Computed values

[r2SCAN] YbFe2P2 (I4/mmm): Drude plasma energy ħΩ_p = 3.05 eV, Fermi-surface rms average of v_F = 2.90 ×10⁵ m/s, product of resistivity and mean free path = 15.9 ×10⁻¹⁶ Ω m², lowest plasma frequency ω_p = 2.97 eV, largest principal plasma frequency = 3.21 eV, best-axis ρλ = 14.6 ×10⁻¹⁶ Ω m²
[r2SCAN+rVV10] C₃H₇BaN₃O₃S₃ (P2₁/c): n(Ba 5p) per atom summed over filled states = 6.0, occupied Ba 5p band center relative to the valence band maximum = -11.22 eV, n(C 2p) per atom summed over filled states = 2.0, occupied C 2p band center relative to the valence band maximum = -6.15 eV, n(O 2p) per atom summed over filled states = 5.0, occupied O 2p band center relative to the valence band maximum = -4.87 eV
[RPBE] NbAg2 (Cmme), (001) surface, slab: large: DFT (RPBE) adsorption energy for O* = 1.88 eV
[r2SCAN+rVV10] C₅H₆O₄Zn (P2/c): average partial charge on zinc by Bader partitioning = 1.39 e, average partial charge on hydrogen by Bader partitioning = 0.05 e, average partial charge on carbon by Bader partitioning = 0.67 e, average partial charge on oxygen by Bader partitioning = -1.26 e
[r2SCAN] Sr₃YTiO₆ (R-3c): density ρ = 5.18 g/cm^3, energy above the convex hull of competing phases = 35 meV per atom, cohesive energy of the solid = 6.10 eV/atom
[r2SCAN] CaFeIrGe₂ (I-4m2): density of states N(E) averaged over approximately E_F ± 0.2 eV = 0.528 states/eV per atom, DOS spin polarization near E_F = -9.87 %, maximum site-projected spin moment = 2.790 μ_B
[r2SCAN] barium hexafluoroiridate(IV) (R-3), (10-10) slab, top layer F, then half a layer of F and F: Ir magnetic moment (topmost sites, within atomic spheres) = 0.54 μ_B
[HSE06] CaPdPtGe₂ (I-4m2), (100) slab, t_film = 6.4 Å: density of states N(E) averaged over approximately E_F ± 0.2 eV = 0.285 states/eV per atom